compound & space group & method & fluorine K-edge XANES linear dichroic signal [Mb] & BSE depth of the lowest-energy F K-edge XAS peak below the CBM [eV] \\
\hline
cubic SrF2 & Fm-3m & BSE on r2SCAN & 0.00 & 1.5 \\